First-principles data

Task: estimate the r2SCAN result for Ga3Ti4 (P6/mmm).
Answer: density 6.11 g/cm³, energy above competing phases 31 meV/atom, cohesive energy 4.38 eV/atom and states at Fermi level 0.38 per eV per atom

Q: What does r2SCAN give for LaNaSi2O6 (C2/c)?
A: The density is 4.09 g/cm³ and the cohesive energy is 6.23 eV/atom.

Q: What does r2SCAN give for Ti3NH4 (R-3m)?
A: The energy of formation is -0.92 eV per atom.

Task: estimate the PET-OMAD-S (machine-learned potential) result for the (001) face of InSc2N3 (Immm) (19.2 Å thick film).
Answer: surface energy 2.71 J/m²

Q: What does PBE give for Ru2TaLu (Fm-3m)?
A: The energy of formation is -0.46 eV per atom.

Q: What does r²SCAN+rVV10 give for CaSiSe3 (P21/c)?
A: The energy of formation is -1.18 eV per atom.

Task: estimate the PBEsol result for InGaN2 (R-3m) (-1% biaxial strain in the (0001) plane).
Answer: lattice constant a 3.107 Å, lattice constant c 15.53 Å, density 8.155 g/cm³, mean distance to the nearest neighbour 2.177 Å, shortest distance from Ga to its first shell of neighbours 2.140 Å and longest distance from Ga to its first shell of neighbours 2.140 Å

Task: estimate the PBEsol result for B11 TiAg (P4/nmm) (remark: doubtful).
Answer: resistivity from phonons at 300 K (along c) 14.23 μΩ cm and electron-phonon coupling constant λ 0.141

Task: estimate the r²SCAN+rVV10 result for Ta3Li11O12F2 (C2/m).
Answer: volume 8.7 Å³ per atom

Task: estimate the PET-OMAD-S (machine-learned potential) result for diamond-cubic germanium (at 6 GPa).
Answer: longitudinal speed of sound in a polycrystal 5.050 km/s, transverse speed of sound in a polycrystal 2.662 km/s and elastic Debye temperature 320.8 K
Experiment gives Ge (Fd-3m) at ambient pressure a longitudinal speed of sound of 5.41 km/s. Experiment gives Ge (cubic, Fd-3m) at ambient pressure a transverse speed of sound of 3.207 km/s (0 K). Experiment gives Ge (diamond, Fd-3m) at ambient pressure a Debye temperature of 370 K (0 K).

Task: estimate the r²SCAN+rVV10 result for La2GeI2 (P3m1).
Answer: energy above competing phases 41 meV/atom

Q: What does r2SCAN give for AlGaCa (P-6m2)?
A: The share of sunlight that a flat surface absorbs is 40 %, the plasmonic quality −ε1/ε2 at 300 nm is 0.69, the reflectance at 300 nm is 54 % and the transmittance of daylight through a film 10 nm thick is 23 %.